First-principles data

With PBEsol+D3, we obtain for MgSn3O4 in Amm2, No. 38 a unit-cell volume of 270.2 Å³ and a number of formula units Z of 2.

Calculations on A15 Ti3Sb with PET-OMAD-S (machine-learned potential) yield a cell volume V (8 atoms) of 136.7 Å³ and a volume per atom of 17.09 Å³.

Calculations on In3GaP3As in Amm2, No. 38 with optB86b-vdW yield a cell volume of 403.8 Å³ and a number of formula units Z of 2.

With PET-OMAD-S (machine-learned potential), we obtain for TiMoN2 in P4/mmm a unit cell volume of 38.28 Å³ and a number of formula units Z of 1.

With r²SCAN+D3(BJ), we obtain for C20H12F2N4O4 in Cc, No. 9 a conventional cell volume (168 atoms) of 1617 Å³.

With r²SCAN, we obtain for ScTiIn2 in P4/mmm, No. 123 a cell volume (Z = 1) of 83.32 Å³ and a volume per atom of 20.83 Å³.

Calculations on K2ZnSnSe4 in P4/nbm with r²SCAN yield a unit-cell volume (16 atoms) of 440.2 Å³ and a volume per atom of 27.51 Å³.

Calculations on Mg2IrNiO6 in P21/c, No. 14 with PBE+U yield a cell volume of 205.8 Å³ and a number of formula units Z of 2.

Calculations on Ta3Al3Bi4 in C2/m, No. 12 with r²SCAN+rVV10 yield a volume of the unit cell of 3859 Å³ and a number of formula units Z of 16.

Calculations on Ba2Rh2Si5Ge in Amm2 with MACE-MPA-0 (machine-learned potential) yield a unit cell volume of 403.3 Å³, a number of formula units Z of 2 and a volume per atom of 20.16 Å³.

With r²SCAN, we obtain for Cs2MgAlGe2 in P-4m2, No. 115 a cell volume V of 189.2 Å³ and a number of atoms in the cell of 6.

With r²SCAN+rVV10, we obtain for 3C-germanium carbide a volume of the unit cell (8 atoms) of 94.80 Å³.

With rMS-RPBEl, we obtain for WP4 in C2/c, No. 15 a unit-cell volume of 323.5 Å³ and a number of atoms in the cell of 20.

With r²SCAN, we obtain for Ti10Ge3As3 in P-62m a conventional cell volume (Z = 1) of 254.4 Å³.

Calculations on TaNO in I41md with optB88-vdW yield a cell volume V of 159.9 Å³, a number of atoms in the cell of 12 and a volume per atom of 13.32 Å³.

Calculations on LaGe2TaO8 in I-4, No. 82 with GGA-PBEsol yield a unit cell volume of 269.1 Å³ and a number of formula units Z of 2.

Calculations on Zn4P6N12S in I-43m, No. 217 with PET-OMAD-S+D3(BJ) (machine-learned potential) yield a unit cell volume of 537.7 Å³, a number of atoms in the cell of 46 and a volume per atom of 11.69 Å³.

Calculations on Ta2AsTe in P-6m2, No. 187 with r²SCAN+rVV10 yield a unit-cell volume (Z = 1) of 76.48 Å³.

With revPBE, we obtain for B1 calcium sulphide a conventional cell volume of 191.9 Å³ and a number of atoms in the cell of 8.

Calculations on Y2ScGaN4 in P2/m, No. 10 with r²SCAN yield a unit cell volume of 101.1 Å³ and a number of formula units Z of 1.

Calculations on Ga4NPAs2 in P-4m2 with SCAN yield a volume of the unit cell (8 atoms) of 150.7 Å³.

Calculations on ordered Al0.8Ga0.2N in R-3m, No. 166 with GGA-PBEsol yield a cell volume (hexagonal axes, 30 atoms) of 255.1 Å³ and a volume per atom of 8.504 Å³.

With PET-MAD-S 1.6 (machine-learned potential), we obtain for Al3GaBi4 in P-43m, No. 215 a volume of the conventional unit cell of 258.8 Å³ and a number of formula units Z of 1.

With GGA-PBEsol, we obtain for Ag2Sc2S3Se in C2, No. 5 a unit cell volume (16 atoms) of 383.8 Å³.

Calculations on Rh2Pt3 in I4/mmm, No. 139 with PET-MAD-S 1.6 (machine-learned potential) yield a volume of the unit cell of 147.1 Å³ and a number of atoms in the cell of 10.

With r²SCAN, we obtain for LuPd2Si2 in I4/mmm, No. 139 a conventional cell volume (10 atoms) of 165.1 Å³.

Calculations on Sr2PdZnN in P21/m with r²SCAN yield a cell volume V of 225.0 Å³ and a number of formula units Z of 2.

With r²SCAN+SOC, we obtain for KNaIn2Si2 in P4mm a unit cell volume of 160.1 Å³ and a number of formula units Z of 1.

With rev-vdW-DF2, we obtain for ZIS in Cm, No. 8 a cell volume of 323.8 Å³ and a number of atoms in the cell of 14.

With GGA-PBE, we obtain for elpasolite Cs2LiLuCl6 a cell volume of 1166 Å³ and a number of atoms in the cell of 40.

Calculations on SnWS4 in P-6m2, No. 187 with HSE06+D3(BJ) yield a conventional cell volume of 113.6 Å³ and a number of atoms in the cell of 6.

With r²SCAN, we obtain for Y2MoN3 in C2/c, No. 15 a unit cell volume of 665.8 Å³ and a number of atoms in the cell of 48.